DFT results

AgGeSiP3 in Cm, (010) surface, 5.6 Å film; r2SCAN+SOC; work function φ: 5.4 eV